First-principles data

compound, symmetry, theory, volume [Å³ per atom]
Au8Sn2Bi, "C2/m, No. 12", r²SCAN, 21
Ac6AsP5, "C2/m, No. 12", r2SCAN+rVV10, 31
LaNiO2, P4/mmm, r²SCAN, 13
VCr3, "Immm, No. 71", HSE06, 11